Q: What does r2SCAN shifted to the HSE06 gap give for orthorhombic InMnYS<sub>3</sub> in Cmcm?
A: The theoretical blueshift of the absorption onset from the bandgap is 0.26 eV, the lowest photon energy with direct absorption coefficient α<sub>dir</sub> ≥ 10 μm⁻¹ is 2.96 eV, the α<sub>dir</sub>(589 nm) is 0.00 per μm and the maximum theoretical PV efficiency for a 0.5-micrometer-thick absorber (direct absorption only) is 8.8 %.

Task: estimate the r2SCAN shifted to the HSE06 gap with spin–orbit coupling result for tetragonal BeMgTe<sub>2</sub> in P-4m2.
Answer: theoretical blueshift of the absorption onset from the bandgap 0.47 eV, lowest photon energy with direct absorption coefficient α<sub>dir</sub> ≥ 10 μm⁻¹ 4.14 eV, α<sub>dir</sub>(589 nm) 0.00 per μm and maximum theoretical PV efficiency for a 0.5-micrometer-thick absorber (direct absorption only) 3.7 %

Q: What does r2SCAN shifted to the HSE06 gap give for orthorhombic HfCuNaSeS<sub>2</sub> in Cmcm?
A: The theoretical blueshift of the absorption onset from the bandgap is 0.05 eV, the lowest photon energy with direct absorption coefficient α<sub>dir</sub> ≥ 10 μm⁻¹ is 2.83 eV, the α<sub>dir</sub>(589 nm) is 2.0 per μm and the maximum theoretical PV efficiency for a 0.5-micrometer-thick absorber (direct absorption only) is 26.7 %.

Q: What does r2SCAN shifted to the HSE06 gap give for CaMgSi2P4 in I-4?
A: The theoretical blueshift of the absorption onset from the bandgap is 0.58 eV, the lowest photon energy with direct absorption coefficient α<sub>dir</sub> ≥ 10 μm⁻¹ is 2.92 eV, the α<sub>dir</sub>(589 nm) is 0.29 per μm and the maximum theoretical PV efficiency for a 0.5-micrometer-thick absorber (direct absorption only) is 13.2 %.

Task: estimate the r2SCAN+rVV10 shifted to the HSE06 gap result for monoclinic C<sub>7</sub>H<sub>7</sub>N<sub>3</sub>O<sub>2</sub> in Pc.
Answer: theoretical blueshift of the absorption onset from the bandgap 0.01 eV, lowest photon energy with direct absorption coefficient α<sub>dir</sub> ≥ 10 μm⁻¹ 2.17 eV and α<sub>dir</sub>(589 nm) 0.00 per μm

Task: estimate the r2SCAN shifted to the HSE06 gap result for orthorhombic HfSc<sub>2</sub>S<sub>5</sub> in Cmcm.
Answer: theoretical blueshift of the absorption onset from the bandgap 0.49 eV, lowest photon energy with direct absorption coefficient α<sub>dir</sub> ≥ 10 μm⁻¹ 3.02 eV, α<sub>dir</sub>(589 nm) 0.00 per μm and maximum theoretical PV efficiency for a 0.5-micrometer-thick absorber (direct absorption only) 7.1 %

Q: What does r2SCAN shifted to the HSE06 gap give for rhombohedral VCr<sub>3</sub>Na<sub>4</sub>Se<sub>8</sub> in R-3m?
A: The theoretical blueshift of the absorption onset from the bandgap is 0.00 eV, the α<sub>dir</sub>(589 nm) is 4.0 per μm and the maximum theoretical PV efficiency for a 0.5-micrometer-thick absorber (direct absorption only) is 33.0 %.

Q: What does r2SCAN shifted to the HSE06 gap with spin–orbit coupling give for Cs3LaBi2S6 in C2/m?
A: The theoretical blueshift of the absorption onset from the bandgap is 0.23 eV, the lowest photon energy with direct absorption coefficient α<sub>dir</sub> ≥ 10 μm⁻¹ is 2.67 eV, the α<sub>dir</sub>(589 nm) is 0.00 per μm and the maximum theoretical PV efficiency for a 0.5-micrometer-thick absorber (direct absorption only) is 12.5 %.

Task: estimate the r2SCAN+rVV10 shifted to the HSE06 gap result for C32H16I2N8Sn in P-1.
Answer: theoretical blueshift of the absorption onset from the bandgap 0.02 eV, lowest photon energy with direct absorption coefficient α<sub>dir</sub> ≥ 10 μm⁻¹ 1.45 eV, α<sub>dir</sub>(589 nm) 2.0 per μm and maximum theoretical PV efficiency for a 0.5-micrometer-thick absorber (direct absorption only) 31.2 %

Task: estimate the r2SCAN shifted to the HSE06 gap result for Zr2CoIrAs2 in Pm.
Answer: theoretical blueshift of the absorption onset from the bandgap 0.33 eV, lowest photon energy with direct absorption coefficient α<sub>dir</sub> ≥ 10 μm⁻¹ 2.38 eV, α<sub>dir</sub>(589 nm) 4.2 per μm and maximum theoretical PV efficiency for a 0.5-micrometer-thick absorber (direct absorption only) 20.3 %

Q: What does r2SCAN+rVV10 shifted to the HSE06 gap give for trigonal SrHgNpBr6 in P312, trigonal?
A: The theoretical blueshift of the absorption onset from the bandgap is 0.19 eV, the lowest photon energy with direct absorption coefficient α<sub>dir</sub> ≥ 10 μm⁻¹ is 1.19 eV, the α<sub>dir</sub>(589 nm) is 0.047 per μm and the maximum theoretical PV efficiency for a 0.5-micrometer-thick absorber (direct absorption only) is 15.7 %.

Q: What does r2SCAN+rVV10 shifted to the HSE06 gap give for monoclinic YPrTl<sub>2</sub>Se<sub>4</sub> in P2/m (remark: 4f levels left out)?
A: The theoretical blueshift of the absorption onset from the bandgap is 1.08 eV, the lowest photon energy with direct absorption coefficient α<sub>dir</sub> ≥ 10 μm⁻¹ is 3.45 eV, the α<sub>dir</sub>(589 nm) is 0.048 per μm and the maximum theoretical PV efficiency for a 0.5-micrometer-thick absorber (direct absorption only) is 6.2 %.

Q: What does r2SCAN+rVV10 shifted to the HSE06 gap give for rhombohedral PuY<sub>3</sub>Li<sub>4</sub>Te<sub>8</sub> in R-3m?
A: The theoretical blueshift of the absorption onset from the bandgap is 0.14 eV, the lowest photon energy with direct absorption coefficient α<sub>dir</sub> ≥ 10 μm⁻¹ is 2.73 eV, the α<sub>dir</sub>(589 nm) is 5.2 per μm and the maximum theoretical PV efficiency for a 0.5-micrometer-thick absorber (direct absorption only) is 28.7 %.

Task: estimate the r2SCAN shifted to the HSE06 gap result for rhombohedral ZrKCs<sub>2</sub>F<sub>6</sub> in R-3.
Answer: theoretical blueshift of the absorption onset from the bandgap 0.17 eV, α<sub>dir</sub>(589 nm) 0.83 per μm and maximum theoretical PV efficiency for a 0.5-micrometer-thick absorber (direct absorption only) 14.7 %

Task: estimate the r2SCAN shifted to the HSE06 gap result for orthorhombic ordered Cd<sub>0.5</sub>Zn<sub>0.5</sub>S in Pmn2<sub>1</sub>.
Answer: theoretical blueshift of the absorption onset from the bandgap 0.12 eV, lowest photon energy with direct absorption coefficient α<sub>dir</sub> ≥ 10 μm⁻¹ 3.98 eV, α<sub>dir</sub>(589 nm) 0.00 per μm and maximum theoretical PV efficiency for a 0.5-micrometer-thick absorber (direct absorption only) 9.0 %

Task: estimate the r2SCAN shifted to the HSE06 gap result for monoclinic ordered Ba<sub>0.5</sub>Sr<sub>0.5</sub>AmO<sub>3</sub> in P2<sub>1</sub>/m.
Answer: theoretical blueshift of the absorption onset from the bandgap 0.38 eV, lowest photon energy with direct absorption coefficient α<sub>dir</sub> ≥ 10 μm⁻¹ 2.85 eV, α<sub>dir</sub>(589 nm) 0.00 per μm and maximum theoretical PV efficiency for a 0.5-micrometer-thick absorber (direct absorption only) 6.4 %

Task: estimate the r2SCAN+rVV10 shifted to the HSE06 gap result for K2NdPmTe4 in P2/m (remark: 4f levels left out).
Answer: theoretical blueshift of the absorption onset from the bandgap 0.76 eV, lowest photon energy with direct absorption coefficient α<sub>dir</sub> ≥ 10 μm⁻¹ 2.75 eV, α<sub>dir</sub>(589 nm) 0.00 per μm and maximum theoretical PV efficiency for a 0.5-micrometer-thick absorber (direct absorption only) 6.9 %

Q: What does r2SCAN shifted to the HSE06 gap give for tetragonal Cu<sub>2</sub>GdPrO<sub>2</sub>Se<sub>2</sub> in P4mm (remark: 4f levels left out)?
A: The theoretical blueshift of the absorption onset from the bandgap is 0.05 eV, the lowest photon energy with direct absorption coefficient α<sub>dir</sub> ≥ 10 μm⁻¹ is 3.11 eV, the α<sub>dir</sub>(589 nm) is 0.00 per μm and the maximum theoretical PV efficiency for a 0.5-micrometer-thick absorber (direct absorption only) is 11.6 %.

Task: estimate the r2SCAN+rVV10 shifted to the HSE06 gap result for tetragonal ordered CuGa<sub>0.5</sub>Al<sub>0.5</sub>Te<sub>2</sub> in I-4.
Answer: theoretical blueshift of the absorption onset from the bandgap 0.19 eV, lowest photon energy with direct absorption coefficient α<sub>dir</sub> ≥ 10 μm⁻¹ 2.33 eV, α<sub>dir</sub>(589 nm) 4.1 per μm and maximum theoretical PV efficiency for a 0.5-micrometer-thick absorber (direct absorption only) 23.8 %

Task: estimate the r2SCAN shifted to the HSE06 gap with spin–orbit coupling result for monoclinic Bi<sub>2</sub>AgLiS<sub>4</sub> in P2/m.
Answer: theoretical blueshift of the absorption onset from the bandgap 0.71 eV, lowest photon energy with direct absorption coefficient α<sub>dir</sub> ≥ 10 μm⁻¹ 1.79 eV, α<sub>dir</sub>(589 nm) 28 per μm and maximum theoretical PV efficiency for a 0.5-micrometer-thick absorber (direct absorption only) 12.6 %

Q: What does r2SCAN+rVV10 shifted to the HSE06 gap give for trigonal MoW<sub>2</sub>Te<sub>4</sub>Se<sub>2</sub> in P3m1?
A: The theoretical blueshift of the absorption onset from the bandgap is 0.72 eV, the lowest photon energy with direct absorption coefficient α<sub>dir</sub> ≥ 10 μm⁻¹ is 1.73 eV, the α<sub>dir</sub>(589 nm) is 27 per μm and the maximum theoretical PV efficiency for a 0.5-micrometer-thick absorber (direct absorption only) is 12.8 %.

Task: estimate the r2SCAN shifted to the HSE06 gap result for Li2CaZrSe4 in P2/m.
Answer: theoretical blueshift of the absorption onset from the bandgap 0.17 eV, lowest photon energy with direct absorption coefficient α<sub>dir</sub> ≥ 10 μm⁻¹ 2.76 eV, α<sub>dir</sub>(589 nm) 2.9 per μm and maximum theoretical PV efficiency for a 0.5-micrometer-thick absorber (direct absorption only) 26.2 %

Q: What does r2SCAN+U shifted to the HSE06 gap give for orthorhombic ordered Sr<sub>1.5</sub>Ca<sub>0.5</sub>MnTiO<sub>6</sub> in Cmm2?
A: The theoretical blueshift of the absorption onset from the bandgap is 0.54 eV, the lowest photon energy with direct absorption coefficient α<sub>dir</sub> ≥ 10 μm⁻¹ is 2.91 eV, the α<sub>dir</sub>(589 nm) is 0.00 per μm and the maximum theoretical PV efficiency for a 0.5-micrometer-thick absorber (direct absorption only) is 9.5 %.

Task: estimate the r2SCAN shifted to the HSE06 gap result for rhombohedral CoCeH<sub>6</sub> in R-3m.
Answer: theoretical blueshift of the absorption onset from the bandgap 0.40 eV, lowest photon energy with direct absorption coefficient α<sub>dir</sub> ≥ 10 μm⁻¹ 3.19 eV, α<sub>dir</sub>(589 nm) 0.00 per μm and maximum theoretical PV efficiency for a 0.5-micrometer-thick absorber (direct absorption only) 6.4 %